{"formula": "ZnMo8O10", "sg": "I41md", "xc": "Boltzmann equation in the hybrid HSE06", "remark": "k-mesh untested; metallic, and in good metals electrons carry most of the heat; the lattice part leaves out scattering by electrons, so may be too high", "κ_ph anisotropy ratio (max/min, 300 K, HSE06-BTE)": 1.02, "HSE06 Boltzmann-transport lattice thermal conductivity κ_l along the poorest-conducting direction at room temperature [W/(m K)]": 12.61, "average lattice thermal conductivity at room temperature (HSE06) [W/(m K)]": 12.69}